Calculated properties

With PET-MAD-S 1.6 (machine-learned potential), we obtain for GaBF4 [I-42m] a formation energy of -2.62 eV/atom.
With r2SCAN, we obtain for tetragonal Sr$_2$AuO$_4$ [I4/mmm, #139] a formation energy of -1.83 eV/atom.
With PET-OMat-S (machine-learned potential), we obtain for cubic RhNiAs [F-43m, #216] a formation energy of -0.30 eV/atom.
With PBEsol+D3, we obtain for K2HOCl [P21/m] a formation energy of -1.88 eV/atom.
With mBEEF, we obtain for tetragonal Ba$_4$Bi$_2$S [I4/mmm, #139] a formation energy of -1.36 eV/atom.
With HSE06, we obtain for orthorhombic Ti$_2$HfC$_3$ [Immm, #71] a formation energy of -0.98 eV/atom.
Calculations on trigonal ordered AgIn$_{0.5}$Ga$_{0.5}$Se$_2$ [P-3m1, #164] with PBEsol yield a formation energy of -0.24 eV/atom.
With r2SCAN, we obtain for monoclinic La$_6$ZnGa$_3$ [P2$_1$/m, #11] a formation energy of -0.45 eV/atom.
With r²SCAN+D3(BJ), we obtain for monoclinic ordered Mo$_{0.25}$W$_{0.75}$S$_{0.25}$Se$_{1.75}$ [Cm, #8] a formation energy of -0.69 eV/atom.
With HSE06, we obtain for tetragonal In$_4$BiSb$_2$Se [I-42m, #121] a formation energy of -0.19 eV/atom.
With r2SCAN, we obtain for Li2ThS3 [C2/m] a formation energy of -1.87 eV/atom.
With HSEsol, we obtain for hexagonal CaO [P6$_3$/mmc, #194] a formation energy of -3.00 eV/atom. Measurements on CaO (NaCl type, Fm-3m) find a formation enthalpy of -635.5 kJ/mol.
Calculations on monoclinic SnTi$_2$Se$_6$ [C2/m, #12] with r²SCAN-L (remark: doubtful: it includes the strain energy of another functional's geometry) yield a formation energy of -0.92 eV/atom.
Calculations on Lu2NiZn [Amm2] with PBEsol yield a formation energy of -0.36 eV/atom.
With r²SCAN+rVV10, we obtain for monoclinic AgIn$_3$Sb$_2$Te$_2$ [C2, #5] a formation energy of -0.24 eV/atom.
With PBEsol, we obtain for tetragonal BaLa$_3$ [P4/mmm, #123] a formation energy of 0.07 eV/atom.
Calculations on cubic Sn$_3$PbTe$_4$ [Pm-3m, #221] with optB88-vdW (remark: doubtful: it includes the strain energy of another functional's geometry) yield a formation energy of -0.34 eV/atom.
With PET-MAD (a learned potential that was trained on r²SCAN), at its own relaxed structure and not DFT's, we obtain for monoclinic H$_4$B$_2$O$_4$ [P2$_1$/c, #14] a formation energy of -1.43 eV/atom. Measurements on H4B2O4 (phase not stated) find a formation enthalpy of -335.6 kcal/mol (single crystal, 298 K, reaction calorimetry).
With r2SCAN, we obtain for Zr2AuAl [Pmmm] a formation energy of -0.52 eV/atom.
Calculations on orthorhombic Pd$_2$Te$_3$ [Pmmn, #59] with r²SCAN+rVV10 yield a formation energy of -0.27 eV/atom.
Calculations on trigonal Ga$_5$Al$_3$N$_7$P [P3m1, #156] with HSE06 (remark: doubtful: it includes the strain energy of another functional's geometry) yield a formation energy of -0.74 eV/atom.
Calculations on tetragonal La$_2$SnO$_2$ [I4/mmm, #139] with r2SCAN yield a formation energy of -2.75 eV/atom.
Calculations on tetragonal Fe$_4$Pt$_5$ [I4/mmm, #139] with r2SCAN yield a formation energy of -0.25 eV/atom.
Calculations on trigonal LaAlSiS$_5$ [P3$_1$, #144] with r²SCAN+rVV10 yield a formation energy of -1.44 eV/atom.
With r2SCAN, we obtain for monoclinic Ni$_2$CuZn [Cm, #8] a formation energy of -0.07 eV/atom.
Calculations on monoclinic Hf$_2$TiN$_2$ [C2/m, #12] with r²SCAN+rVV10 (remark: doubtful: it includes the strain energy of another functional's geometry) yield a formation energy of -1.75 eV/atom.
With rVV10, we obtain for Hf3SSe3Te2 [P3m1] a formation energy of -1.16 eV/atom.
With r2SCAN, we obtain for Mg2NbN3 [C2/c] a formation energy of -1.24 eV/atom.
Calculations on tetragonal TiV$_2$Al$_2$ [P4/mbm, #127] with r2SCAN yield a formation energy of -0.19 eV/atom.
With PBEsol, we obtain for Cd2PtSSe2 [P-3m1] a formation energy of -0.34 eV/atom.
With r2SCAN, we obtain for Mg2Ge2PSb3 [C2] a formation energy of -0.18 eV/atom.
With HSE06, we obtain for orthorhombic SnVF$_5$ [Immm, #71] (spins ferromagnetic) (remark: doubtful: it includes the strain energy of another functional's geometry) a formation energy of -2.86 eV/atom.